We ran r2SCAN with HSE06 band edges on a N atom occupying an O lattice site in Hf₃Sr₂O₈ (space group C2/m, No. 12) (site 4i at 0.1 0 0.41) (remark: further charges may be stable) and found that its (+2/+3) charge transition level below the CBM is 5.55 eV.